Calculated properties

Cr₃Mn (space group P4/mmm) was studied in r2SCAN, where its average Bader charge of Cr equals 0.04 e and its average Bader charge of Mn equals -0.12 e.
CaV2(PO4)2 (space group C2/c) was studied in HSE06, where its calculated energy band gap equals 3.01 eV.
Within PBEsol, Cd₃ZnS₂Te₂ (space group Pmm2) (remark: without LO-TO splitting) is found to have a top zone-centre optical mode of 264 cm⁻¹.
Within r2SCAN+U+rVV10, CaCo2Mn4O12 (space group C2) is found to have a Curie temperature (Tc) of 14 K, a magnetic ordering temperature in the mean-field approximation of 37 K, a Curie–Weiss θ of 37 K and a magnon bandwidth of 11 meV.
Within r2SCAN, Li2Tl2US4 (space group C2/m) is found to have a density of states effective mass for electrons of 4.0 m_e, an electron effective density of states (Nc) at room temperature of 2e+20 per cm³, an energy separation to the next conduction band of the same spin of 0.13 eV, an E_CBM(opposite spin) − E_CBM of 0.74 eV, an effective mass of a hole (m*_h) of 1.6 m_e and a DOS effective mass m*_DOS (holes) of 2.3 m_e.
AgZnF₅ (space group P1̄) was studied in HSE06, where its optical dielectric constant equals 3.41, its refractive index n equals 1.85, its optical anisotropy Δn equals 0.491, its reflectivity below the band gap equals 0.088 and its electronic part of the polarisability (α_el) equals 10.1 Å³ per formula unit.
Within LDA, Sc₂InGaO₆ (space group P3̄m1) is found to have a harmonic average of the effective mass of holes over crystal directions of 0.689 m_e.
FeTe₆O₁₃ (space group P1̄) was studied in r2SCAN+U, where its electron band mass equals 4.40 m_e.
Within r2SCAN+U, at the ground state's structure, YAlGeO₅ (space group Pbam) is found to have a predicted Ce³⁺ 5d level position below the host CBM of 0.33 eV.
Within HSE06, BaPdCm₂O₅ (space group P4/mbm) is found to have a calculated energy band gap of 3.67 eV.
Within r2SCAN, TiFeNiIr (space group Pmmm) is found to have a principal EFG component V_zz at the Ti site of 1.65 ×10²¹ V/m², an asymmetry parameter η of the Ti EFG tensor of 0.51, a Ti quadrupolar coupling constant C_Q (absolute value) of 9.83 MHz, a highest pure quadrupole resonance frequency of titanium of 2.05 MHz, a principal EFG component V_zz at the Fe site of 5.54 ×10²¹ V/m² and an asymmetry parameter η of the Fe EFG tensor of 0.88.
a TaN(101̄0) [P6̄2m]/Ba₃V₂O₈(0001) [R3̄m] stack was studied in r2SCAN+rVV10 with HSE06 band edges (remark: this method failed a lab check: a barrier's change between two metals on one substrate), where its φ_Bn equals 0.517 eV and its φ_Bp equals 4.83 eV.
KGeVTe₃ (space group P2₁/m) was studied in r2SCAN+rVV10, where its effective DOS N_v (T = 300 K) equals 4.2e+19 per cm³, its VB1–VB2 splitting in the spin channel of the VBM equals 0.30 eV and its ΔE to VB top of opposite spin equals 0.02 eV.
Within HSE06 + spin-orbit coupling, electron transport in rock-salt cadmium(II) sulfide (space group Fm3̄m) is found to have a Seebeck coefficient (1e+18 cm⁻³ doping, 900 K) of -536 μV K⁻¹, a Seebeck coefficient (1e+19 cm⁻³ doping, 900 K) of -350 μV K⁻¹ and a Seebeck coefficient (1e+20 cm⁻³ doping, 900 K) of -166 μV K⁻¹.
Within GAM, tetragonal yttrium sulfide fluoride is found to have a frequency of the lowest Γ-point optical mode (negative values denote imaginary frequencies) of 99.61 cm⁻¹, an average high-frequency dielectric constant of 5.483 and a long-wavelength index of refraction (isotropic average) of 2.341.
Within HSE03, MnPtCu₂ (space group P4/mmm) is found to have a magnetization M of 1.19 μB per atom.
Na3NiIn2O6 (space group C2/m) was studied in r2SCAN+U, where its 2p-projected electron count per O site in the occupied bands equals 5.0 and its centroid of the occupied O 2p PDOS (E_VBM = 0) equals -2.27 eV.
Within OFR2, CrNi3Al2 (space group Cmmm) (spins up-up-down) is found to have a magnetization M of 0.22 μB per atom.
D022 VPd₃ (under biaxial strain of -1% in the (001) plane) was studied in MACE-MPA-0 (machine-learned potential) (remark: without LO-TO splitting), where its top zone-centre optical mode equals 195 cm⁻¹.
Mg substituting for Al in topaz-type Al₂GeO₄F₂ was studied in r2SCAN with HSE06 band edges (remark: further charges may be stable), where its emission bandwidth at room temperature for electron capture by a center of charge 0 equals 0.79 eV.
R-3m Ba2PCl(10-14) on F-43m CdTe(100) was studied in r2SCAN+rVV10 with HSE06 band edges, where its ΔE_v (Ba₂PCl relative to CdTe) equals -0.409 eV and its ΔE_c (Ba₂PCl relative to CdTe) equals 0.115 eV.
Within r2SCAN, Zr₂Pt (space group I4/mcm) is found to have a perceptual lightness L* of 80, a redness (a*) of 0.00, a b* coordinate in CIELAB colour space of 4 and a chroma C* of 4.
Ba₂Cu₂Si (space group R3̄m) was studied in r2SCAN+rVV10, where its average Bader charge of Ba equals 0.72 e, its average Bader charge of Cu equals -0.39 e and its average Bader charge of Si equals -0.48 e.
Ni₃Pt₄In (space group Pmma) was studied in r2SCAN, where its average Bader charge of Ni equals 0.41 e, its average Bader charge of Pt equals -0.56 e and its average Bader charge of In equals 1.00 e.